According to PET-OMat-S (machine-learned potential), Y3Hg4Al2 [C2/m, monoclinic] has a volume of the conventional unit cell of 420.2 Å³ and a number of atoms in the cell of 18.

According to DFT-PBEsol, VCrW [I4mm, tetragonal] has a volume of the unit cell of 79.31 Å³, a number of atoms in the cell of 6 and a volume per atom of 13.22 Å³.

According to DFT-r2SCAN, CsCoO3 [P63/mmc, hexagonal] has a cell volume V of 163.7 Å³ and a number of formula units Z of 2.

At the r²SCAN+rVV10 level, LaOI [P4/nmm] shows a unit cell volume (Z = 2) of 157.6 Å³ and a volume per atom of 26.26 Å³.

According to SevenNet-l3i5 (machine-learned potential), Sc3CuAl2 [P4/mmm, tetragonal] has a volume of the unit cell (6 atoms) of 112.7 Å³.

According to PBE0, Lu5Sn3 [P63/mcm, hexagonal] has a volume of the unit cell of 424.2 Å³ and a number of formula units Z of 2.

According to r²SCAN+U, CuIn11W12O48 [Cm, monoclinic] has a unit cell volume (Z = 2) of 1732 Å³ and a volume per atom of 12.03 Å³.

At the DFT-PBEsol level, La2ScZn [P4mm, tetragonal] shows a cell volume of 103.9 Å³, a number of atoms in the cell of 4 and a volume per atom of 25.97 Å³.

According to DFT-r2SCAN, V2Si2O9 [P-3m1, trigonal] has a cell volume of 213.2 Å³, a number of atoms in the cell of 13 and a volume per atom of 16.40 Å³.

According to PET-MAD-S 1.6 (machine-learned potential), CdVBiO6 [P-1] has a volume of the unit cell of 238.6 Å³, a number of atoms in the cell of 18 and a volume per atom of 13.26 Å³.

According to r²SCAN+rVV10, C8H17NO2 [P21, monoclinic] has a cell volume (56 atoms) of 416.1 Å³.

At the DFT-HSE06 level, Gd7HfV7SiO32 [I222, orthorhombic] shows a cell volume (Z = 2) of 1279 Å³ and a volume per atom of 13.32 Å³.

According to DFT-PBE, Ba3HfTi2O9 [P4mm, tetragonal] has a unit cell volume of 206.8 Å³, a number of formula units Z of 1 and a volume per atom of 13.79 Å³.

At the DFT-PBE level, K2As2SnS6 [P-3, trigonal] shows a unit cell volume of 298.4 Å³ and a number of atoms in the cell of 11.

At the PET-OMAD-S (machine-learned potential) level, CdGeO3 ilmenite [R-3] shows a unit cell volume (hexagonal axes, Z = 6) of 341.2 Å³.

According to r²SCAN+rVV10, Nb10S16F3 [P3m1] has a volume of the conventional unit cell (29 atoms) of 531.0 Å³.

At the DFT (LDA) level, PdAu [R-3m] shows a unit cell volume (hexagonal axes) of 92.43 Å³ and a number of formula units Z of 3.

According to optPBE-vdW, Ba3CoO6 [C2/m, monoclinic] has a volume of the conventional unit cell (Z = 2) of 323.9 Å³.

At the DFT-r2SCAN level, beta-SiC shows a cell volume (Z = 4) of 82.54 Å³.

At the DFT-r2SCAN level, TiRh2Ge2 [Fmmm] shows a unit cell volume (20 atoms) of 317.6 Å³.

According to DFT-r2SCAN, WCrSi [Cmcm] has a cell volume V of 307.4 Å³ and a number of atoms in the cell of 24.

At the rev-vdW-DF2+U level, Mg2Y [Fd-3m, cubic] shows a conventional cell volume (Z = 8) of 611.5 Å³.

According to DFT-r2SCAN, Li3WO3N [R3m, rhombohedral] has a volume of the conventional unit cell (hexagonal axes, 24 atoms) of 273.8 Å³.

At the DFT-r2SCAN level, U4Co4GaAl [P4/m, tetragonal] shows a cell volume V (10 atoms) of 171.4 Å³.